Calculated properties

Formula & Symmetry & Theory & Result \\
\hline
bcc K & - & PET-MAD-S 1.6 (machine-learned potential) & cell volume (2 atoms) 150.8 Å³ \\
Pb2BeSn2Te5 & #99 & GGA-PBEsol & cell volume (10 atoms) 290.7 Å³ \\
CdCl2-type NiCl2 & #166 & rev-vdW-DF2 & cell volume (hexagonal axes) 175.2 Å³; number of atoms in the cell 9 \\
ordered Cd0.5Hg0.5Te & #31 & Stillinger-Weber (force field) & cell volume 292.6 Å³; number of atoms in the cell 8 \\
MoAl & #63 & optB88-vdW & cell volume 122.4 Å³; number of atoms in the cell 8 \\
Na2TaNbO6 & #123 & DFT-LDA & cell volume 120.2 Å³; number of formula units Z 1 \\
MgZn2Se3 & #119 & r²SCAN & cell volume 286.6 Å³; number of atoms in the cell 12; volume per atom 23.88 Å³ \\
RbAc2CuSe4 & Cmcm & r²SCAN+rVV10 & cell volume (Z = 4) 1001 Å³; volume per atom 31.28 Å³ \\
Fe6AlGaB & #174 & MACE-MPA-0 (machine-learned potential) & cell volume 103.0 Å³; number of formula units Z 1; volume per atom 11.45 Å³ \\
Mg3NiO4 & Cmmm & r²SCAN & cell volume 147.4 Å³; number of formula units Z 2 \\
ScP3O9 & R3 & r²SCAN & cell volume (hexagonal axes, Z = 3) 696.9 Å³; volume per atom 17.87 Å³ \\
Ni17Cd6Sn3 & P-3 & r²SCAN & cell volume (26 atoms) 358.8 Å³ \\